When tetragonal Ni5SiSb (P4/mmm) is calculated with r2SCAN, the unscreened Drude plasma energy is 3.76 eV, the first (lowest) plasmon energy is 18.40 eV, the localized surface plasmon resonance quality factor −ε_1/ε_2 at 633 nm is 0.43, the percentage of solar radiation absorbed by an opaque slab is 40 %, the VLT (10 nm film) is 31 % and the energy width ΔE of the hyperbolic window is 0.00 eV.
We ran r2SCAN on rhombohedral Na4ZnAs2 (R-3m) ((0001) in-plane biaxial strain of -2.4%, no out-of-plane cell relaxation) and found that its calculated smallest direct gap is 1.194 eV.